Computed values

formula & symmetry & functional & E_form [eV per atom] \\
\hline
Cu₃RuO₆ & R3̄ & r2SCAN+U & -0.8 \\